formula & space group & system & theory & remark & result \\
\hline
alpha-Al2O3 & No. 167 & Cl(O)-Cl(O) & HSE06 & - & (+2/0) transition level above the valence band 7.07 eV; (+2/0) transition level below the conduction band 1.03 eV \\
brownmillerite-type Sr2In2O5 (110) & - & - & r²SCAN & - & surface energy σ 1.26 J m⁻² \\
orthorhombic Au4SnSb3 & No. 44 & - & r²SCAN & - & colour parameter L* 87; CIE a* 0.00; colour coordinate b* 5; CIELAB chroma C* 5 \\
Na5InS4 & P21/m & - & r²SCAN & - & Na RMS displacement per axis at 298 K 0.165 Å; In RMS displacement per axis at 298 K 0.121 Å; S RMS displacement per axis at 298 K 0.131 Å \\
alpha-Rb2Al2O(BO3)2 & - & - & r²SCAN & - & mean net atomic charge of Rb from Bader analysis 0.88 e; mean net atomic charge of Al from Bader analysis 2.58 e; mean net atomic charge of B from Bader analysis 2.42 e; mean net atomic charge of O from Bader analysis -1.68 e \\
CoPt(001) deposited on bismuth ferrite (11-20) & - & - & r2SCAN+rVV10 & this method failed a lab check: work of separation & work per unit area to separate the interface into two free surfaces 2.50 J m⁻² \\
MgVBO4 & Cmcm & - & r2SCAN+U & - & m*h,b 6.2 m_0; effective mass of holes in the c direction 9.7 m_0; hole effective mass along [100] 11 m_0 \\
tetragonal Na2MgBr2Cl2 & No. 139 & - & DD-RSH-CAM & - & calculated energy gap 6.95 eV \\
indium arsenide/InxAl1−xAs (x = 0.0625) interface, (110) orientation, at the in-plane lattice constant of InP & - & - & HSE06 + spin-orbit coupling & - & band offset CBM(In0.0625Al0.9375As) − CBM(InAs) 0.883 eV; band offset VBM(InAs) − VBM(In0.0625Al0.9375As) 0.539 eV; calculated energy gap of InAs 0.375 eV; calculated energy gap of In0.0625Al0.9375As 1.80 eV \\
hexagonal Ca6PdGe2 & No. 189 & - & r²SCAN & - & E_form -0.56 eV atom⁻¹ \\
monoclinic KSrVSe4 & No. 11 & - & r2SCAN+rVV10 shifted to the HSE06 gap & - & index of refraction at 589 nm for light polarized 45° from the c-axis 2.86; n(589 nm) at 27° from the a axis 3.17; RI at 589 nm (along b) 3.47 \\
orthorhombic ScHf2NiIr2Al3 (102) & No. 38 & top layer NiAl, then Sc & r²SCAN & - & workfunction 4.30 eV \\
magnesium metagermanate (110)/thallium antimony telluride (0001) heterointerface & - & - & r2SCAN+rVV10 with HSE06 band edges & - & band offset VBM(MgGeO3) − VBM(TlSbTe2) -4.32 eV; band offset CBM(MgGeO3) − CBM(TlSbTe2) 0.150 eV \\
cubic Fe2ZrAl & No. 225 & - & r²SCAN & - & bare plasma frequency ωpl 3.01 eV; rms band velocity at the Fermi level 2.26 ×10⁵ m/s; product of resistivity and mean free path 13.1 ×10⁻¹⁶ Ω m² \\
orthorhombic YCu10Zn2 & No. 69 & - & r²SCAN & - & reflectance at 450 nm 59 %; reflectance at 550 nm 63 %; reflectance at 633 nm 76 %; reflectance at 650 nm 77 % \\
orthorhombic Ti6VIr5 & No. 65 & - & r²SCAN & - & closest Ti–V contact distance 2.64 Å; closest Ti–Ir contact distance 2.66 Å \\